Simulation summary

When orthorhombic ZnCu₂Au₆ in Fmmm, No. 69 is calculated with HSE12s (remark: doubtful: it relaxed to a cell whose proportions differ from the given one's by over 8%), the electronic density of states near the Fermi level (within about 0.2 eV) is 0.235 states/eV per atom. When triclinic AuCuF₅ in P1̄, No. 2 is calculated with DFT-r2SCAN, the modulus of the Cu atomic spin moment with SO coupling is 0.75 Bohr magnetons. We ran MACE-MPA-0 (machine-learned potential) on tetragonal CuNiPdSi in I4̄m2, No. 119 (remark: without LO-TO splitting) and found that its top zone-centre optical mode is 253 cm⁻¹. When monoclinic GaZnAg₆Sr₂ in C2/m, No. 12 is calculated with DFT-r2SCAN, the average Bader charge of Sr is 1.44 e, the average Bader charge of Ag is -0.48 e, the average Bader charge of Zn is 0.04 e and the average Bader charge of Ga is -0.05 e. We ran DFT-HSE06 on tetragonal WTa₂Ti in P4/mmm, No. 123 and found that its E_f is 0.02 eV per atom. When Y3TaO7 in Cmcm is calculated with DFT-r2SCAN, the Δa/a (%) per 1% ΔV/V is 0.42, the percent change in lattice parameter b per 1% change in volume is 0.32 and the percentage lattice strain Δc/c at 1% volume dilatation is 0.26. When Rb8Sr6Lu6SnTe7O42 in P-1 is calculated with DFT-r2SCAN, the modulus of elasticity in shear is 92 GPa and the modulus of elasticity in tension is 228 GPa. When tetragonal MgCaBa₄ in P4/mmm, No. 123 is calculated with DFT-r2SCAN, the maximum ρλ over the transport axes is 97.4 ×10⁻¹⁶ Ω m². We ran SevenNet-0 (machine-learned potential) on Sc3NbCo4 in P4/mmm and found that its cell volume per atom is 15.1 Å3/atom. When AuCuIn2Te4 in I-4 is calculated with DFT-r2SCAN (remark: without LO-TO splitting), the top zone-centre optical mode is 171 cm⁻¹. When monoclinic ordered ZnGeAs₁.₅P₀.₅ in C2, No. 5 is calculated with DFT-r2SCAN, the me* (4° from a*) is 0.084 m0, the conduction-band effective mass at 4° from the c axis is 0.087 m0 and the electron effective mass along [010] is 0.089 m0. We ran r2SCAN+rVV10 on monoclinic SnCaCl₄ in C2/m, No. 12 and found that its energy above the hull (EAH) is 62 meV per atom, its crystal binding energy relative to isolated atoms is 3.77 eV per atom, its mass density is 2.91 g/cc and its formation energy with SOC is -1.945 eV per atom. We ran r2SCAN+U on Na4Ni(P2O7)F2 in Imma and found that its average Bader charge of Na is 0.90 e, its average Bader charge of Ni is 1.43 e, its average Bader charge of P is 3.85 e, its average Bader charge of O is -1.58 e and its average Bader charge of F is -0.85 e. We ran DFT-r2SCAN on the Al 2p XPS peak of tetragonal Al₄Sr in I4/mmm, No. 139 (reference: aluminium, in space group 225) and found that its binding energy below the Fermi energy is 72.28 eV, its core-level shift is -0.42 eV, its initial-state contribution to the binding energy shift is -0.37 eV and its screening contribution to the core-level shift is -0.04 eV. When tetragonal Cu₂Bi₂O₂TeS in P4mm, No. 99 is calculated with DFT-r2SCAN, the average electronic dielectric constant is 13.20. When orthorhombic Al₅Mo₃Ti₂ in Pmmm, No. 47 is calculated with DFT-r2SCAN, the mass density is 5.62 g/cc, the energy above the convex hull of competing phases is 67 meV per atom, the crystal binding energy relative to isolated atoms is 4.74 eV per atom and the density of states at the Fermi level is 0.48 per eV per atom.